At the hybrid DFT (HSE06) level, Ag₂NiBr₆ (space group P2₁/c) shows a magnitude of the largest Ni magnetic moment within atomic spheres of 1.63 μB, a magnitude of the largest Ag magnetic moment within atomic spheres of 0.26 μB and a magnitude of the largest Br magnetic moment within atomic spheres of 0.17 μB.